Calculations on Pd12PtCu6 (space group R-3) with r2SCAN yield an E_hull of 19 meV atom⁻¹, an atomization energy per atom of 4.19 eV/atom, a N(EF) of 1.17 per eV per atom, a γ_bare of 52.2 mJ/(mol K²), a mass density of 11.61 g/cm^3 and a formation energy with SOC of -0.069 eV/atom. With r²SCAN+U, we obtain for rutile molybdenum(IV) oxide (MoO2) a molar heat capacity at constant volume at 50 K of 4.2 J/(mol K), a molar heat capacity at constant volume at 100 K of 17.7 J/(mol K), a molar heat capacity at constant volume at 200 K of 43.2 J/(mol K), a molar heat capacity at constant volume at 298 K of 56.7 J/(mol K), a molar heat capacity at constant volume at 600 K of 69.6 J/(mol K) and a molar heat capacity at constant volume at 1000 K of 72.9 J/(mol K). Experimentally, MoO2 (P21/c) has a heat capacity of 56 J/(mol K) (298 K). With r2SCAN, we obtain for Zr6IrPd intermetallic (space group I4/mmm) an E_hull of 43 meV atom⁻¹, an atomization energy per atom of 6.10 eV/atom, a N(EF) of 0.87 per eV per atom, a γ_bare of 16.32 mJ/(mol K²), a mass density of 8.56 g/cm^3 and a formation energy with SOC of -0.425 eV/atom. With r2SCAN, we obtain for SrCo2Ga2 (space group I4/mmm) an E_hull of 204 meV atom⁻¹, an atomization energy per atom of 3.54 eV/atom, a N(EF) of 0.09 per eV per atom, a γ_bare of 1.05 mJ/(mol K²) and a mass density of 6.23 g/cm^3. Calculations on CsNaPH (space group P3m1) with r²SCAN+rVV10 yield a vib. entropy (50 K) of 25.6 J/(mol K), a vib. entropy (100 K) of 59.6 J/(mol K), a vib. entropy (200 K) of 108.0 J/(mol K), a vib. entropy (298 K) of 140.8 J/(mol K), a vib. entropy (600 K) of 202.4 J/(mol K) and a vib. entropy (1000 K) of 249.6 J/(mol K). With a learned potential, quasi-harmonic to first order, at constant pressure, without any electrons' part, on a structure that the potential relaxed and DFT didn't, we obtain for chrysoberyl (beryllium aluminium oxide) (BeAl2O4) a molar heat capacity Cp at 300 K using a machine-learning force field of 104.3 J/(mol K). In the lab, it shows a heat capacity of 25.4 cal/(mol K) (273 to 373 K). Calculations on Y2Co2Zn intermetallic (space group P4/mbm) with r2SCAN yield an E_hull of 138 meV atom⁻¹, an atomization energy per atom of 3.93 eV/atom, a N(EF) of 0.84 per eV per atom, a γ_bare of 9.90 mJ/(mol K²) and a mass density of 6.32 g/cm^3. With PBEsol+DMFT, we obtain for cubic double perovskite Ba2YMoO6 a linear specific heat coefficient γ of 23.34 mJ/(mol K²). With r2SCAN, we obtain for scandium ruthenium tin silicide (Sc3Ru3Sn2Si) (space group P-62m) an E_hull of 0.0 meV atom⁻¹, an atomization energy per atom of 5.45 eV/atom, a N(EF) of 0.28 per eV per atom, a γ_bare of 6.03 mJ/(mol K²), a mass density of 7.42 g/cm^3 and a formation energy with SOC of -0.760 eV/atom. With PBEsol+DMFT, we obtain for rhodium copper telluride (RhCuTe4) (space group P2/m) (-0.8% uniaxial strain along [100]) a linear specific heat coefficient γ of 5.154 mJ/(mol K²). Calculations on FeRu3 intermetallic (space group I4/mmm) with PBEsol+DMFT yield a linear specific heat coefficient γ of 18.684 mJ/(mol K²). With r2SCAN, we obtain for MnFe15 intermetallic (space group Pm-3m) an E_hull of 25 meV atom⁻¹, an atomization energy per atom of 4.55 eV/atom, a N(EF) of 0.52 per eV per atom, a γ_bare of 19.5 mJ/(mol K²) and a mass density of 7.87 g/cm^3. Calculations on niobium ruthenium silicide (Nb5Ru4Si4) (space group I4/m) with r2SCAN yield an E_hull of 56 meV atom⁻¹, an atomization energy per atom of 6.48 eV/atom, a N(EF) of 0.44 per eV per atom, a γ_bare of 13.7 mJ/(mol K²) and a mass density of 8.30 g/cm^3. With PBEsol+DMFT, we obtain for Pd3Al5 intermetallic (space group Pmmm) (on the lattice of Ag3Al5) a linear specific heat coefficient γ of 6.848 mJ/(mol K²). Calculations on MgTe (space group F-43m) with r²SCAN+rVV10 yield a vib. entropy (50 K) of 13.6 J/(mol K), a vib. entropy (100 K) of 30.8 J/(mol K), a vib. entropy (200 K) of 57.6 J/(mol K), a vib. entropy (298 K) of 75.6 J/(mol K), a vib. entropy (600 K) of 109.2 J/(mol K) and a vib. entropy (1000 K) of 134.6 J/(mol K). Experimentally, MgTe (phase not stated) has a standard entropy of 74.5 J/(mol K) (298 K). With r2SCAN, we obtain for Y2MgZn3Ga4 intermetallic (space group P-4m2) an E_hull of 48 meV atom⁻¹, an atomization energy per atom of 3.05 eV/atom, a N(EF) of 0.23 per eV per atom, a γ_bare of 5.3 mJ/(mol K²) and a mass density of 6.03 g/cm^3. Calculations on CrSb7As24Te48 (space group Cm) with a learned potential, harmonic, at constant volume, without any electrons' part, on a structure that the potential relaxed and DFT didn't yield a lattice specific heat Cv at 298 K (harmonic phonons, ML potential) of 1944 J/(mol K). Calculations on rubidium platinum uranium sulfide (RbPtUS3) (space group Cmcm) with r2SCAN yield an atomization energy per atom of 4.85 eV/atom, a N(EF) of 0.43 per eV per atom, a γ_bare of 6.06 mJ/(mol K²), a mass density of 6.87 g/cm^3 and a formation energy with SOC of -1.391 eV/atom. With PBEsol+DMFT, we obtain for a (101) slab of tantalum niobium carbide (TaNbC2) (space group I4_1/amd) (4.0 Å film) a linear specific heat coefficient γ of 3.936 mJ/(mol K²). Calculations on PdCo2Pt5Ni2 (space group P2/m) (-2% uniaxial strain along [100]) with PBEsol+DMFT yield a linear specific heat coefficient γ of 122.2 mJ/(mol K²). Calculations on calcium magnesium gold germanide (Ca3MgAu6Ge4) (space group Imm2) with r2SCAN yield an E_hull of 25 meV atom⁻¹, an atomization energy per atom of 3.74 eV/atom, a N(EF) of 0.22 per eV per atom, a γ_bare of 7.3 mJ/(mol K²), a mass density of 9.59 g/cm^3 and a formation energy with SOC of -0.612 eV/atom. With PBEsol+DMFT, we obtain for ruthenium hafnium germanide (Ru2HfGe2) (space group I4/mmm) a linear specific heat coefficient γ of 4.070 mJ/(mol K²). Calculations on RuCo3Ni (space group Imm2) with PBEsol+DMFT yield a linear specific heat coefficient γ of 50.15 mJ/(mol K²). With r2SCAN, we obtain for Ca2Ir3Si5 (space group C2/c) an E_hull of 0.0 meV atom⁻¹, an atomization energy per atom of 5.75 eV/atom, a N(EF) of 0.21 per eV per atom, a γ_bare of 4.9 mJ/(mol K²), a mass density of 8.01 g/cm^3 and a formation energy with SOC of -0.852 eV/atom.